DFT results

[PBEsol] MgZn2Al2 intermetallic (I4/mmm, #139): volume of the unit cell = 174.4 Å³, number of formula units Z = 2
[r2SCAN] barium beryllium tin sulfide BaBeSn2S6 (P1, #1): volume of the unit cell (Z = 1) = 247.1 Å³
[r²SCAN+D4] Al2PSb (R-3m, #166): volume of the unit cell (hexagonal axes) = 231.6 Å³, number of formula units Z = 3
[r2SCAN] CoSe (P63/mmc): volume of the unit cell (Z = 2) = 57.77 Å³
[r²SCAN+D4] bromide of Millon's base (Hg2NBr): volume of the unit cell (16 atoms) = 431.7 Å³
[mBEEF] ScPdCuZn intermetallic (F-43m, #216): volume of the unit cell (Z = 4) = 245.7 Å³
[revPBE+D3] CNCl (Pmmn): volume of the unit cell (Z = 2) = 123.6 Å³, volume per atom = 20.60 Å³
[r2SCAN] Ca2MgIn8 intermetallic (P4/mmm, #123): volume of the unit cell = 287.3 Å³, number of formula units Z = 1
[r2SCAN] AgCrTiSe4 (Ima2): volume of the unit cell (Z = 4) = 626.4 Å³, volume per atom = 22.37 Å³
[PBE] Sc2Ti4Cu3 intermetallic (I4/mmm, #139): volume of the unit cell = 302.2 Å³, number of formula units Z = 2
[PBEsol] mercury bismuth phosphide HgBiP (R3m, #160): volume of the unit cell (hexagonal axes) = 233.9 Å³, number of atoms in the cell = 9, volume per atom = 25.99 Å³
[MACE-MPA-0 (machine-learned potential)] Zn2SO (P4/mmm, #123): volume of the unit cell (Z = 1) = 52.72 Å³
[r2SCAN] hcp cadmium (P63/mmc, #194): volume of the unit cell (2 atoms) = 44.04 Å³
[r²SCAN+rVV10] Sn4SeS3 (R3, #146): volume of the unit cell (hexagonal axes) = 629.3 Å³, number of formula units Z = 3
[PBE] Na2BeB6 (P4/mmm): volume of the unit cell (9 atoms) = 110.9 Å³, volume per atom = 12.32 Å³
[r²SCAN+rVV10] cesium titanium telluride CsTiTe2 (C2/c, #15): volume of the unit cell (16 atoms) = 651.0 Å³, volume per atom = 40.69 Å³